Simulation summary

We ran PBEsol on CuAgCoBr4 (I-4) (+1.5% uniaxial strain along [110]) (remark: without LO-TO splitting) and found that its ω_max(Γ) is 241 cm-1.
We ran PBEsol on LiYSeTe (R3m) (remark: without LO-TO splitting) and found that its ω_max(Γ) is 246 cm-1.
We ran PBEsol on tetragonal intermetallic Li5Cu (#123) (using the Ag5Cu cell parameters) (remark: without LO-TO splitting) and found that its ω_max(Γ) is 391 cm-1.
When orthorhombic intermetallic TaPd3 (#59) (using the TaNi3 cell parameters) is calculated with EAM (force field) (remark: without LO-TO splitting), the ω_max(Γ) is 357 cm-1.